At the HSE06 level, rhombohedral GaAlAsSb (#160) (-2% equibiaxial strain in (0001)) shows a computed VBM–CBM gap of 0.30 eV.